Calculated properties

crystal	space group	method	result
CaNiSb	I41md	DFT-r2SCAN	states at the Fermi level per eV per atom of its element (Ca 3d) 0.20; states at the Fermi level per eV per atom of its element (Ni 3d) 0.64; states at the Fermi level per eV per atom of its element (Sb 5s) 0.017; states at the Fermi level per eV per atom of its element (Sb 5p) 0.44
ThZr2Sn	Cmcm	DFT-r2SCAN	states at the Fermi level per eV per atom of its element (Th 6d) 0.91; states at the Fermi level per eV per atom of its element (Th 5f) 0.15; states at the Fermi level per eV per atom of its element (Zr 4d) 0.66; states at the Fermi level per eV per atom of its element (Sn 5s) 0.013; states at the Fermi level per eV per atom of its element (Sn 5p) 0.24
Mg₂Pd₃In₅	Cmc2₁	DFT-r2SCAN	states at the Fermi level per eV per atom of its element (Pd 4d) 0.17; states at the Fermi level per eV per atom of its element (In 5s) 0.11; states at the Fermi level per eV per atom of its element (In 5p) 0.40
CaLa₂YSe₄	P2/m	r²SCAN+rVV10	states at the Fermi level per eV per atom of its element (Ca 3d) 0.22; states at the Fermi level per eV per atom of its element (La 5d) 0.98; states at the Fermi level per eV per atom of its element (La 4f) 0.19; states at the Fermi level per eV per atom of its element (Y 4d) 0.67; states at the Fermi level per eV per atom of its element (Se 4p) 0.068
Y₂Ni₁₅Ga₂	R3̄m	DFT-r2SCAN	states at the Fermi level per eV per atom of its element (Y 4d) 0.33; states at the Fermi level per eV per atom of its element (Ni 3d) 0.89; states at the Fermi level per eV per atom of its element (Ga 4s) 0.088; states at the Fermi level per eV per atom of its element (Ga 4p) 0.29
BaPd₂InGe	P4/nmm	DFT-r2SCAN	states at the Fermi level per eV per atom of its element (Ba 5d) 0.60; states at the Fermi level per eV per atom of its element (Pd 4d) 0.28; states at the Fermi level per eV per atom of its element (In 5s) 0.051; states at the Fermi level per eV per atom of its element (In 5p) 0.84; states at the Fermi level per eV per atom of its element (Ge 4s) 0.052; states at the Fermi level per eV per atom of its element (Ge 4p) 0.75
Ti3InN	Pm-3m	DFT-r2SCAN	states at the Fermi level per eV per atom of its element (Ti 3d) 0.65; states at the Fermi level per eV per atom of its element (In 5s) 0.002; states at the Fermi level per eV per atom of its element (In 5p) 0.044; states at the Fermi level per eV per atom of its element (N 2p) 0.038
Au4Ga	Cmmm	DFT-r2SCAN	states at the Fermi level per eV per atom of its element (Au 5d) 0.11; states at the Fermi level per eV per atom of its element (Ga 4s) 0.090; states at the Fermi level per eV per atom of its element (Ga 4p) 0.43
Ba₄SrCa	P2/m	DFT-r2SCAN	states at the Fermi level per eV per atom of its element (Ba 5d) 1.01; states at the Fermi level per eV per atom of its element (Sr 4d) 0.57; states at the Fermi level per eV per atom of its element (Ca 3d) 0.52
TiCuSi	P6̄2m	DFT-r2SCAN	states at the Fermi level per eV per atom of its element (Ti 3d) 0.59; states at the Fermi level per eV per atom of its element (Cu 3d) 0.048; states at the Fermi level per eV per atom of its element (Si 3p) 0.058
Ba₃Zn₄Sn₂	C2/m	DFT-r2SCAN	states at the Fermi level per eV per atom of its element (Ba 5d) 0.63; states at the Fermi level per eV per atom of its element (Zn 3d) 0.005; states at the Fermi level per eV per atom of its element (Sn 5s) 0.012; states at the Fermi level per eV per atom of its element (Sn 5p) 0.34
LiAgF₅	I4̄	DFT-r2SCAN	states at the Fermi level per eV per atom of its element (Ag 4d) 0.20; states at the Fermi level per eV per atom of its element (F 2p) 0.056
Ag₁₄ZnIn	Amm2	DFT-r2SCAN	states at the Fermi level per eV per atom of its element (Ag 4d) 0.045; states at the Fermi level per eV per atom of its element (Zn 3d) 0.006; states at the Fermi level per eV per atom of its element (In 5s) 0.12; states at the Fermi level per eV per atom of its element (In 5p) 0.58
V₁₂IrGe₃	Pmmm	DFT-r2SCAN	states at the Fermi level per eV per atom of its element (V 3d) 1.21; states at the Fermi level per eV per atom of its element (Ir 5d) 0.38; states at the Fermi level per eV per atom of its element (Ge 4s) 0.016; states at the Fermi level per eV per atom of its element (Ge 4p) 0.15
CaLa₆Zn₅	Cmmm	DFT-r2SCAN	states at the Fermi level per eV per atom of its element (Ca 3d) 0.44; states at the Fermi level per eV per atom of its element (La 5d) 1.19; states at the Fermi level per eV per atom of its element (La 4f) 0.12; states at the Fermi level per eV per atom of its element (Zn 3d) 0.015
Pd₂Ag₃Au₂	C2/m	DFT-r2SCAN	states at the Fermi level per eV per atom of its element (Pd 4d) 0.32; states at the Fermi level per eV per atom of its element (Ag 4d) 0.047; states at the Fermi level per eV per atom of its element (Au 5d) 0.074
La₆NiGe₂	P6̄2m	DFT-r2SCAN	states at the Fermi level per eV per atom of its element (La 5d) 1.18; states at the Fermi level per eV per atom of its element (La 4f) 0.14; states at the Fermi level per eV per atom of its element (Ni 3d) 0.70; states at the Fermi level per eV per atom of its element (Ge 4s) 0.016; states at the Fermi level per eV per atom of its element (Ge 4p) 0.23
Ca₃NiGe₃	C2/m	DFT-r2SCAN	states at the Fermi level per eV per atom of its element (Ca 3d) 0.23; states at the Fermi level per eV per atom of its element (Ni 3d) 0.63; states at the Fermi level per eV per atom of its element (Ge 4s) 0.018; states at the Fermi level per eV per atom of its element (Ge 4p) 0.32
Ni₃GeS	Pmc2₁	DFT-r2SCAN	states at the Fermi level per eV per atom of its element (Ni 3d) 0.53; states at the Fermi level per eV per atom of its element (Ge 4s) 0.044; states at the Fermi level per eV per atom of its element (Ge 4p) 0.27; states at the Fermi level per eV per atom of its element (S 3p) 0.41
LuOsB₄	Pbam	DFT-r2SCAN	states at the Fermi level per eV per atom of its element (Lu 5d) 0.13; states at the Fermi level per eV per atom of its element (Lu 4f) 0.005; states at the Fermi level per eV per atom of its element (Os 5d) 0.36; states at the Fermi level per eV per atom of its element (B 2p) 0.074
Sr6Pt2N	P21/c	DFT-r2SCAN	states at the Fermi level per eV per atom of its element (Sr 4d) 0.41; states at the Fermi level per eV per atom of its element (Pt 5d) 0.078; states at the Fermi level per eV per atom of its element (N 2p) 0.31
Sc₈CoAg₂	C2/m	DFT-r2SCAN	states at the Fermi level per eV per atom of its element (Sc 3d) 0.61; states at the Fermi level per eV per atom of its element (Co 3d) 0.29; states at the Fermi level per eV per atom of its element (Ag 4d) 0.047
Ca₃Pd₄Bi₂	C2/m	DFT-r2SCAN	states at the Fermi level per eV per atom of its element (Ca 3d) 0.15; states at the Fermi level per eV per atom of its element (Pd 4d) 0.18; states at the Fermi level per eV per atom of its element (Bi 6s) 0.013; states at the Fermi level per eV per atom of its element (Bi 6p) 0.38
La₂IrGa₇	P4̄m2	DFT-r2SCAN	states at the Fermi level per eV per atom of its element (La 5d) 0.51; states at the Fermi level per eV per atom of its element (La 4f) 0.093; states at the Fermi level per eV per atom of its element (Ir 5d) 0.72; states at the Fermi level per eV per atom of its element (Ga 4s) 0.044; states at the Fermi level per eV per atom of its element (Ga 4p) 0.19
RhPdZn₂	P4/mmm	DFT-r2SCAN	states at the Fermi level per eV per atom of its element (Rh 4d) 0.36; states at the Fermi level per eV per atom of its element (Pd 4d) 0.087; states at the Fermi level per eV per atom of its element (Zn 3d) 0.010
ZrNb₂Sb	Cmcm	DFT-r2SCAN	states at the Fermi level per eV per atom of its element (Zr 4d) 0.72; states at the Fermi level per eV per atom of its element (Nb 4d) 0.62; states at the Fermi level per eV per atom of its element (Sb 5s) 0.013; states at the Fermi level per eV per atom of its element (Sb 5p) 0.11
Sr3Rh4Si4	Immm	DFT-r2SCAN	states at the Fermi level per eV per atom of its element (Sr 4d) 0.22; states at the Fermi level per eV per atom of its element (Rh 4d) 0.29; states at the Fermi level per eV per atom of its element (Si 3p) 0.33
CrV₃O₁₀	P4̄m2	r²SCAN+U+rVV10	states at the Fermi level per eV per atom of its element (Cr 3d) 1.08; states at the Fermi level per eV per atom of its element (V 3d) 0.29; states at the Fermi level per eV per atom of its element (O 2p) 0.095
La₂Ag₃ZnGa₄	P4̄m2	DFT-r2SCAN	states at the Fermi level per eV per atom of its element (La 5d) 0.91; states at the Fermi level per eV per atom of its element (La 4f) 0.093; states at the Fermi level per eV per atom of its element (Ag 4d) 0.083; states at the Fermi level per eV per atom of its element (Zn 3d) 0.012; states at the Fermi level per eV per atom of its element (Ga 4s) 0.038; states at the Fermi level per eV per atom of its element (Ga 4p) 0.47
CuAuAl	C2/m	DFT-r2SCAN	states at the Fermi level per eV per atom of its element (Cu 3d) 0.097; states at the Fermi level per eV per atom of its element (Au 5d) 0.072; states at the Fermi level per eV per atom of its element (Al 3p) 0.33
La3YGe2C	Immm	DFT-r2SCAN	states at the Fermi level per eV per atom of its element (La 5d) 0.16; states at the Fermi level per eV per atom of its element (La 4f) 0.028; states at the Fermi level per eV per atom of its element (Y 4d) 0.14; states at the Fermi level per eV per atom of its element (Ge 4s) 0.002; states at the Fermi level per eV per atom of its element (Ge 4p) 0.084; states at the Fermi level per eV per atom of its element (C 2p) 0.16
Cs₂AgPdF₆	Fm3̄m	DFT-r2SCAN	states at the Fermi level per eV per atom of its element (Ag 4d) 0.21; states at the Fermi level per eV per atom of its element (Pd 4d) 0.64; states at the Fermi level per eV per atom of its element (F 2p) 0.10